We ran DFT-HSE06 on ordered Cs0.5Na0.5Br (space group No. 129) ((001) in-plane biaxial strain of +1.5%) (remark: doubtful) and found that its m_h* (harmonic average over directions) is 1.352 m0.
We ran DFT-r2SCAN on ScFeGe (space group No. 189) and found that its Sc-projected mean phonon frequency is 202 cm-1, its Fe-projected mean phonon frequency is 184 cm-1 and its Ge-projected mean phonon frequency is 178 cm-1.
We ran DFT-HSE06 on the Ba2ZnF6(110) surface (space group No. 64) (top layer F, then Ba, from the bulk band edges) and found that its surface EA is 0.4 eV.
When Co5Se8 (space group No. 216) is calculated with DFT-HSE06, the theoretical band-gap energy is 0.0 eV.
When Pd2AuAgSn (space group No. 156) is calculated with DFT-PBEsol, the min. optical phonon freq. at Γ (imag. as negative) is 76.68 cm-1.
We ran DFT-HSE06 on the neutral point defect Vac_S (next to 3 Mn) in Mn2SnS6 (space group No. 12) (27 atoms/cell) and found that its theoretical largest energy gap near the Fermi level is 0.511 eV, its theoretical E_LUMO − E_HOMO is 0.000 eV, its total spin moment per cell is 20 Bohr magnetons and its max. atomic spin moment m_s is 3.913 Bohr magnetons.
We ran DFT-r2SCAN on Ti3Zn2In (space group No. 123) and found that its Re ε_r at 633 nm wavelength is 0.77 and its ε″(633 nm) is 20.
When Ba2YFeO5 (space group Cmc21) is calculated with DFT-HSE06, the largest absolute integrated magnetization in any Fe atomic sphere is 3.70 Bohr magnetons and the largest absolute integrated magnetization in any O atomic sphere is 0.24 Bohr magnetons.
When GeSnC (space group No. 22) is calculated with HISS, the theoretical band-gap energy is 0.0 eV.
When NaLiPdF6 (space group P312) is calculated with DFT-PBEsol, the V/N is 13 Å^3/atom.
We ran PET-OMat-S (machine-learned potential) on Sn4Se3Te (space group R-3m) (-0.75% biaxial strain in the (0001) plane) and found that its V/N is 29 Å^3/atom.
We ran DFT-r2SCAN on HfTiMo14 (space group Cmmm) and found that its reflectance (λ = 450 nm) is 58 %, its reflectance (λ = 550 nm) is 60 %, its reflectance (λ = 633 nm) is 62 % and its reflectance (λ = 650 nm) is 62 %.